Calculated properties

1. crystalline HfZrC₂ electrode on a-Al₂O₃: r²SCAN with HSE06 band edges (remark: a learned potential made the glass; doubtful) p-type Schottky barrier height 3.775 eV
2. Pnnm CaCl2(110) on P4/nmm CaHBr(001): r²SCAN+rVV10 with HSE06 band edges VBO (CaCl₂ − CaHBr) -1.11 eV, CBO (CaCl₂ − CaHBr) 0.784 eV
3. monoclinic SnGaBa₂As (P2₁/m): r²SCAN+SOC (remark: The undoped crystal's own electrons and holes change the coefficient by 10 μV/K or more up to 10¹⁹ per cm³ at 300 K, up to 10²⁰ at 600 K and up to 10²⁰ at 900 K, and the second set's often at heavier doping and lower temperature too. Those values hang on the gap, and on giving electrons and holes the same relaxation time. r2SCAN usually makes a gap too narrow. HSE06 gives these bands a gap of 0.22 eV) intrinsic thermopower at room temperature with a scattering rate proportional to the density of states 123 μV/K, intrinsic thermopower at 600 K with a scattering rate proportional to the density of states 94 μV/K, intrinsic thermopower at 900 K with a scattering rate proportional to the density of states 76 μV/K
4. ZnInGaO4 (Cmcm), interstitial H: HSE06 trap level Et − Ev (+/0) 2.72 eV, trap depth Ec − Et (+/0) 0.02 eV
5. tetragonal Ir₄LaB₄ (P4₂/n): r2SCAN C16 19.7 GPa
6. monoclinic V₂Te₂O₉ (P2₁/c), Te self-interstitial: DD-RSH-CAM trap level Et − Ev (4+/3+) 1.35 eV, trap depth Ec − Et (4+/3+) 2.94 eV
7. Heusler Ni2VSn (Fm-3m): HSEsol spin moment of vanadium 1.95 μ_B
8. amorphous Si77H23 at 2.068 g/cm³: r²SCAN+rVV10 (remark: a learned potential made the glass) elastic modulus (E) 80.897 GPa, CN_avg 3.977, average bond length 2.344 Å, formation energy per atom 0.214 eV per atom, P 1.159 GPa
9. rhombohedral In₄NP₃ (R3m), under biaxial strain of +1% in the (0001) plane: PBEsol theoretical band gap 0.00 eV
10. monoclinic hafnium(IV) oxide, Sc substitutional on Hf adjacent to a Sc substitutional on Hf: r2SCAN (remark: the host may rearrange around Sc_Hf–Sc_Hf(+1)) trap level Et − Ev (+/0) -0.04 eV
11. θ-Al2O3 (C2/m), N on O's site next to a vacancy of Al: HSE06 (remark: N_O–v_Al(-3) may not be converged; N_O–v_Al can rearrange into a lower defect) trap level Et − Ev (2-/3-) 3.47 eV, trap depth Ec − Et (2-/3-) 3.10 eV
12. rhombohedral Pd₃Rh₂ (R3̄m), uniaxial strain ∥ [11̄00]: -0.8%: PET-OMat-S (machine-learned potential) E(ε) − E(0) 0.611 meV atom⁻¹, uniaxial tensile stress (negative in compression) -1.668 GPa